## Sc3BO6 in Cmc21
r²SCAN results
maximum e33 over all directions: 0.99 C/m2
maximum longitudinal piezoelectric strain coefficient: 4.8 pC/N
maximum shear piezoelectric coefficient d: 8.1 pC/N
absolute value of the hydrostatic piezoelectric charge coefficient: 4.9 pC/N
maximum longitudinal g coefficient: 33.5 mV m/N
square of the maximum thickness-mode electromechanical coupling factor: 2.4 %

## Pb₂B₂O₅ in P1
r²SCAN results
maximum e33 over all directions: 0.46 C/m2
maximum longitudinal piezoelectric strain coefficient: 12.3 pC/N
maximum shear piezoelectric coefficient d: 19.9 pC/N
absolute value of the hydrostatic piezoelectric charge coefficient: 4.4 pC/N
maximum longitudinal g coefficient: 103 mV m/N
square of the maximum thickness-mode electromechanical coupling factor: 1.4 %